Simulation summary

Calculations on K$_{2}$SeO$_{4}$ (#139) with TM yield a cell volume of 190.4 Å³ and a number of formula units Z of 2. With r²SCAN+rVV10, we obtain for BaK₂Sb₂Sn (Pmc2₁, No. 26) a cell volume (12 atoms) of 449.9 Å³ and a volume per atom of 37.49 Å³. With PBE, we obtain for RuIr (P-6m2) a cell volume of 28.18 Å³ and a number of formula units Z of 1. With r²SCAN, we obtain for gamma-SnCu$_{3}$ (#225) a cell volume of 225.5 Å³ and a number of formula units Z of 4. Calculations on HfSi$_{2}$C$_{3}$ (#156) with MACE-MPA-0 (machine-learned potential) yield a cell volume (12 atoms) of 148.3 Å³ and a volume per atom of 12.36 Å³. With r²SCAN+rVV10, we obtain for CuCoTi$_{2}$ (#139) a cell volume of 217.5 Å³ and a number of atoms in the cell of 16. With r²SCAN, we obtain for Al₃Ge₂MnY₃ (P6̄2m, No. 189) (remark: not the ground state) a cell volume (Z = 1) of 177.5 Å³. With MACE-MPA-0+D3(BJ) (machine-learned potential), we obtain for β-Y2Si2O7 (C2/m) a cell volume of 290.7 Å³ and a number of atoms in the cell of 22. Calculations on VMo$_{3}$S$_{8}$ (#63) with GFN1-xTB (tight binding) (remark: doubtful: it relaxed to a cell whose proportions differ from the given one's by over 8%) yield a cell volume (Z = 4) of 815.8 Å³. Calculations on AlScRb$_{2}$F$_{4}$Cl$_{4}$ (#139) with SCAN+rVV10 yield a cell volume (Z = 2) of 496.5 Å³. With MS0, we obtain for Zr$_{3}$PO (#148) a cell volume (hexagonal axes, Z = 6) of 521.5 Å³. Calculations on BaHfSnTe₅ (P1, No. 1) with r²SCAN yield a cell volume of 2598 Å³, a number of atoms in the cell of 72 and a volume per atom of 36.09 Å³. With CHGNet 0.3.0 (machine-learned potential), we obtain for antifluorite K$_{2}$Te a cell volume of 564.1 Å³ and a number of atoms in the cell of 12. Calculations on NbP (#225) with PBEsol yield a cell volume of 126.6 Å³, a number of atoms in the cell of 8 and a volume per atom of 15.83 Å³. With PBEsol, we obtain for In$_{3}$BN$_{2}$SbP (#8) a cell volume of 295.3 Å³ and a number of atoms in the cell of 16. Calculations on Ni$_{3}$CoGeSi$_{3}$ (#146) with PBEsol yield a cell volume (hexagonal axes) of 270.7 Å³ and a number of atoms in the cell of 24.